formula; space group; theory; unit cell volume [Å³]; number of atoms in the cell
ordered ZnS0.2Te0.8; Imm2; DFT-PBEsol; 519.2; 20